Q: What does DFT-r2SCAN give for KCu2Se2 (I4/mmm)?
A: The net magnetic moment is 0.00 μB/formula unit.

Q: What does DFT-r2SCAN give for Pb2GaOsO6 (C2/m)?
A: The net magnetic moment is 0.00 μB/formula unit.

Task: estimate the HISS result for Fe2Au5Si (Pbam) (remark: not the ground state).
Answer: net magnetic moment 6.28 μB/formula unit

Task: estimate the DFT-r2SCAN result for TiAgAuIn (I-4m2).
Answer: net magnetic moment 0.00 μB/formula unit

Task: estimate the r2SCAN+SOC result for MoSe2 (Pa-3) (remark: another spin order may be lower).
Answer: net magnetic moment 2.03 μB/formula unit

Q: What does r2SCAN+rVV10 give for EuMg2Sb2 (P-3m1) (remark: the magnetic order is undecided)?
A: The net magnetic moment is 0.00 μB/formula unit.

Task: estimate the DFT-r2SCAN result for Zr6CI12 (R-3).
Answer: net magnetic moment 0.00 μB/formula unit

Task: estimate the r2SCAN+rVV10 result for marcasite iron(II) disulfide.
Answer: net magnetic moment 0.00 μB/formula unit